{"compound": "FrRb₂Ag₃P₂", "space_group": "R3̄m", "method": "r²SCAN", "lowest ω_opt(Γ) (< 0 if imaginary) [cm⁻¹]": 43.11, "one-third of the trace of the high-frequency dielectric tensor": 6.396, "zero-frequency electronic refractive index (directional average)": 2.529}
{"compound": "MgPb₃S₃Se", "space_group": "R3m", "method": "GGA-PBEsol", "lowest ω_opt(Γ) (< 0 if imaginary) [cm⁻¹]": 41.07, "photon energy at which the absorption coefficient reaches 10 μm⁻¹ [eV]": 1.915, "589 nm reflectivity [%]": 47.65, "refractive index n (λ = 589 nm)": 5.286, "k (589 nm)": 0.938, "refractive index n (λ = 193 nm)": 1.324}
{"compound": "Ta3Nb2Ru3", "space_group": "Cmmm", "method": "PET-OMat-S (machine-learned potential)", "lowest ω_opt(Γ) (< 0 if imaginary) [cm⁻¹]": 98.82}
{"compound": "TaRhNiAu", "space_group": "I-4m2", "method": "HSE12s", "lowest ω_opt(Γ) (< 0 if imaginary) [cm⁻¹]": 91.07}
{"compound": "InAl₃Sb₄", "space_group": "P3m1", "method": "r²SCAN", "lowest ω_opt(Γ) (< 0 if imaginary) [cm⁻¹]": 34.63}
{"compound": "NiAg₂In₄", "space_group": "R3̄m", "method": "GGA-PBEsol", "lowest ω_opt(Γ) (< 0 if imaginary) [cm⁻¹]": 65.36}
{"compound": "Rb2SrCd2S4", "space_group": "C2/m", "system": "+2% biaxial strain in the (001) plane, other dimensions held", "method": "GGA-PBEsol", "lowest ω_opt(Γ) (< 0 if imaginary) [cm⁻¹]": 40.55, "one-third of the trace of the high-frequency dielectric tensor": 4.505, "zero-frequency electronic refractive index (directional average)": 2.122}
{"compound": "HfRuN", "space_group": "P4/nmm", "method": "HSE", "lowest ω_opt(Γ) (< 0 if imaginary) [cm⁻¹]": 119.9}
{"compound": "Sc₄Au₂AgGa", "space_group": "R3̄m", "method": "GGA-PBEsol", "lowest ω_opt(Γ) (< 0 if imaginary) [cm⁻¹]": 46.44}
{"compound": "In3GaP3Sb", "space_group": "R3m", "system": "+1.5% uniaxial strain along [1-100]", "method": "GGA-PBEsol", "lowest ω_opt(Γ) (< 0 if imaginary) [cm⁻¹]": 37.24}
{"compound": "RbNa₂SbO₄", "space_group": "I4̄2m", "system": "(001) in-plane biaxial strain of +1%", "method": "GGA-PBEsol", "lowest ω_opt(Γ) (< 0 if imaginary) [cm⁻¹]": 97.07, "one-third of the trace of the high-frequency dielectric tensor": 2.914, "zero-frequency electronic refractive index (directional average)": 1.707, "birefringence n∥ − n⊥ relative to the optic axis": 0.019}
{"compound": "RbMgSbBr6", "space_group": "P312", "method": "GGA-PBEsol", "lowest ω_opt(Γ) (< 0 if imaginary) [cm⁻¹]": 24.88, "one-third of the trace of the high-frequency dielectric tensor": 3.549, "zero-frequency electronic refractive index (directional average)": 1.884, "birefringence n∥ − n⊥ relative to the optic axis": -0.224}